Computed values

DFT (r2SCAN) gives Sr2Pd6Si (R-3m) an E_above_hull of 0.0 meV atom⁻¹, an E_coh per atom of 4.36 eV per atom, a density of states at the Fermi level of 0.23 per eV per atom, a γ_band of 4.86 mJ/(mol K²) and a theoretical density of 8.37 g/cm3.
DFT (r2SCAN) predicts that Ga2La3Pd4 (C2/m, monoclinic) has an E_above_hull of 41 meV atom⁻¹, an E_coh per atom of 4.61 eV per atom, a density of states at the Fermi level of 0.59 per eV per atom, a γ_band of 12.51 mJ/(mol K²) and a theoretical density of 8.15 g/cm3.
DFT (r2SCAN) predicts that HfMgZn2 (P4/mmm, tetragonal) has an E_above_hull of 27 meV atom⁻¹, an E_coh per atom of 2.94 eV per atom, a density of states at the Fermi level of 0.33 per eV per atom, a γ_band of 3.16 mJ/(mol K²), a theoretical density of 7.98 g/cm3 and a ΔEf with SOC of -0.188 eV per atom.
DFT (r2SCAN) predicts that Fe2PtTa (I-4m2, tetragonal) has an E_above_hull of 55 meV atom⁻¹, an E_coh per atom of 6.03 eV per atom, a density of states at the Fermi level of 0.66 per eV per atom, a γ_band of 6.24 mJ/(mol K²), a theoretical density of 14.4 g/cm3 and a ΔEf with SOC of -0.294 eV per atom.
DFT (r2SCAN) predicts that C2CoFeLa (I-4m2, tetragonal) has an E_above_hull of 151 meV atom⁻¹, an E_coh per atom of 5.84 eV per atom, a density of states at the Fermi level of 0.38 per eV per atom, a γ_band of 4.45 mJ/(mol K²) and a theoretical density of 7.58 g/cm3.
DFT (r2SCAN) gives Fe3Zn2 (P-1, triclinic) an E_above_hull of 43 meV atom⁻¹, an E_coh per atom of 3.36 eV per atom, a density of states at the Fermi level of 0.43 per eV per atom, a γ_band of 5.05 mJ/(mol K²) and a theoretical density of 7.93 g/cm3.
DFT (r2SCAN) predicts that La2Pd2Al (C2/c) has an E_above_hull of 16 meV atom⁻¹, an E_coh per atom of 4.76 eV per atom, a density of states at the Fermi level of 0.64 per eV per atom, a γ_band of 7.55 mJ/(mol K²) and a theoretical density of 7.40 g/cm3.
r2SCAN+rVV10 predicts that La5Te4Zn (I4/m, tetragonal) has an E_above_hull of 11 meV atom⁻¹, an E_coh per atom of 4.81 eV per atom, a density of states at the Fermi level of 0.49 per eV per atom, a γ_band of 11.6 mJ/(mol K²), a theoretical density of 6.36 g/cm3 and a ΔEf with SOC of -1.522 eV per atom.
DFT (r2SCAN) predicts that Al3Rh4Zn (Pmmm, orthorhombic) has an E_above_hull of 1 meV atom⁻¹, an E_coh per atom of 5.29 eV per atom, a density of states at the Fermi level of 0.18 per eV per atom, a γ_band of 3.44 mJ/(mol K²) and a theoretical density of 8.78 g/cm3.
DFT (r2SCAN) predicts that MoTaVW (F-43m, cubic) has an E_above_hull of 91 meV atom⁻¹, an E_coh per atom of 6.62 eV per atom, a density of states at the Fermi level of 0.84 per eV per atom, a γ_band of 7.92 mJ/(mol K²), a theoretical density of 13.59 g/cm3 and a ΔEf with SOC of -0.062 eV per atom.
DFT (r2SCAN) predicts that Fe2Ni6Au (C2/m) has an E_above_hull of 93 meV atom⁻¹, an E_coh per atom of 4.54 eV per atom, a density of states at the Fermi level of 0.75 per eV per atom, a γ_band of 15.84 mJ/(mol K²), a theoretical density of 10.48 g/cm3 and a ΔEf with SOC of -0.031 eV per atom.
DFT (r2SCAN) predicts that Al3Ca2Ga (Pmm2, orthorhombic) has an E_above_hull of 66 meV atom⁻¹, an E_coh per atom of 3.32 eV per atom, a density of states at the Fermi level of 0.41 per eV per atom, a γ_band of 5.82 mJ/(mol K²) and a theoretical density of 2.80 g/cm3.
DFT (r2SCAN) gives Bi2HfF11 (Ibam) an E_above_hull of 85 meV atom⁻¹, an E_coh per atom of 4.38 eV per atom, a density of states at the Fermi level of 0.22 per eV per atom, a γ_band of 7.3 mJ/(mol K²), a theoretical density of 6.13 g/cm3 and a ΔEf with SOC of -2.816 eV per atom.
DFT (r2SCAN) predicts that Ti5FeIr6 (Immm) has an E_above_hull of 0.0 meV atom⁻¹, an E_coh per atom of 6.77 eV per atom, a density of states at the Fermi level of 0.45 per eV per atom, a γ_band of 12.8 mJ/(mol K²), a theoretical density of 13.71 g/cm3 and a ΔEf with SOC of -0.856 eV per atom.
DFT (r2SCAN) predicts that Ni3Se2Sn2 (R-3m, rhombohedral) has an E_above_hull of 67 meV atom⁻¹, an E_coh per atom of 3.91 eV per atom, a density of states at the Fermi level of 0.52 per eV per atom, a γ_band of 8.68 mJ/(mol K²), a theoretical density of 7.80 g/cm3 and a ΔEf with SOC of -0.258 eV per atom.
DFT (r2SCAN) predicts that Ni3P3Zr2 (Pnma, orthorhombic) has an E_above_hull of 0.0 meV atom⁻¹, an E_coh per atom of 5.57 eV per atom, a density of states at the Fermi level of 0.47 per eV per atom, a γ_band of 8.80 mJ/(mol K²) and a theoretical density of 6.74 g/cm3.